Q: What does r2SCAN meta-GGA give for Mn3Ni2Al (P4/mmm)?
A: The unit cell volume (6 atoms) is 78.60 Å³.

Task: estimate the PBE+U result for SrGdAl3O7 (Cmm2).
Answer: cell volume 646.6 Å³ and number of formula units Z 4

Q: What does r2SCAN meta-GGA give for intermetallic TiLi (P4/nmm)?
A: The cell volume V (Z = 2) is 74.48 Å³.

Q: What does SevenNet-l3i5 (machine-learned potential) give for Cu2O (Imma)?
A: The unit cell volume (Z = 4) is 153.2 Å³.